DFT results

| Crystal | Space group | Method | Result |
|---|---|---|---|
| ZrRhAs | F-43m | r2SCAN meta-GGA | volume of the conventional unit cell (Z = 4) 223.7 Å³ |
| Li₇Pd | P6̄m2 | r2SCAN meta-GGA | volume of the conventional unit cell (8 atoms) 134.9 Å³ |
| BaCoSiO₄ | P6₃ | r2SCAN+U | volume of the conventional unit cell 627.5 Å³; number of formula units Z 6 |
| Ir₂Te₃ | R3̄c | r2SCAN meta-GGA | volume of the conventional unit cell (hexagonal axes) 699.3 Å³; number of formula units Z 6 |
| Hf3Ge2 | P4/mbm | r2SCAN0 | volume of the conventional unit cell (Z = 2) 186.9 Å³; volume per atom 18.69 Å³ |
| hcp Hf | P6₃/mmc | MACE-MPA-0 (machine-learned potential) | volume of the conventional unit cell 44.85 Å³; number of atoms in the cell 2 |
| NaLi2Ac3Sb3H3 | R3 | r2SCAN meta-GGA | volume of the conventional unit cell (hexagonal axes) 794.0 Å³; number of formula units Z 3 |
| bcc Ag | - | PW91 | volume of the conventional unit cell 35.84 Å³; number of atoms in the cell 2 |
| TlYTe₂ | R3̄m | r2SCAN meta-GGA | volume of the conventional unit cell (hexagonal axes) 419.5 Å³; number of formula units Z 3 |
| IrGe | Pnma | DFT (PBEsol) | volume of the conventional unit cell (Z = 4) 123.4 Å³ |
| fluorite-type PtSn₂ | Fm3̄m | optB88-vdW | volume of the conventional unit cell (12 atoms) 281.5 Å³ |
| HfNbMo₂ | P4/mmm | DFT (PBEsol) | volume of the conventional unit cell 67.87 Å³; number of atoms in the cell 4; volume per atom 16.97 Å³ |
| ZrTi₅N₆ | C2/m | DFT (PBEsol) | volume of the conventional unit cell (Z = 2) 234.4 Å³ |
| BaHf(BO₃)₂ | R3̄ | DFT (PBE) | volume of the conventional unit cell (hexagonal axes, Z = 3) 402.0 Å³; volume per atom 13.40 Å³ |
| In2N | P63mc | HSE06 hybrid DFT | volume of the conventional unit cell 102.8 Å³; number of formula units Z 2 |
| NaAu3MnTe4 | P-43m | r2SCAN meta-GGA | volume of the conventional unit cell (Z = 1) 271.9 Å³; volume per atom 30.21 Å³ |